Simulation summary

## Eu2CuAu3Sn4 (C222, no. 21)
DFT (PBEsol) results
magnetic moment: 1.38 μ_B/atom

## Cu2NiF6 (C2/m, no. 12)
r2SCAN+U results
Cu 3d electron count per atom (filled states): 9.1
Cu 3d-band center vs. VBM (occupied states): -3.24 eV
Ni 3d electron count per atom (filled states): 8.1
Ni 3d-band center vs. VBM (occupied states): -2.17 eV
F 2p electron count per atom (filled states): 5.7
F 2p-band center vs. VBM (occupied states): -3.56 eV

## Ga2Al2Sn (P4/mbm)
DFT (r2SCAN) results
electric field gradient (EFG) V_zz at gallium nuclei: -3.02 ×10²¹ V/m²
EFG asymmetry parameter η at the Ga site: 0.82
magnitude of C_Q(Ga): 12.5 MHz
highest NQR transition frequency for Ga: 6.91 MHz
electric field gradient (EFG) V_zz at aluminum nuclei: 0.90 ×10²¹ V/m²
EFG asymmetry parameter η at the Al site: 0.50

## stage-1 caesium graphite
DFT (r2SCAN) results
CIELAB lightness: 65
redness (a*): 13
CIELAB b*: 69
CIELAB chroma: 71

## C2H12B2N2 (P21/c)
r2SCAN + spin-orbit coupling results
energy separation of the spin-split valence bands: 0.00 meV
valence-band linear Rashba/Dresselhaus spin-splitting coefficient: 0.00 eV Å
conduction-band spin splitting Δ_c: 0.00 meV
coefficient α of the linear-in-k spin splitting in the conduction band: 0.00 eV Å

## KSi2P3 (C2/c, no. 15), single point on the r2SCAN geometry
LC-ωPBE results
calculated band gap: 6.24 eV

## V3NiIr2 (Cmmm)
DFT (r2SCAN) results
remark: metallic, and in good metals electrons carry most of the heat
B/G ratio: 2.20
longitudinal sound velocity: 5.67 km/s
transverse wave speed c_T: 3.02 km/s
Debye sound velocity v_D: 3.37 km/s
Debye temperature: 426 K
minimum lattice contribution to the thermal conductivity: 1.2 W/mK

## Cu4Sn2SeSTe4 (Cm, no. 8)
DFT (PBEsol) results
volume: 25.6 Å^3/atom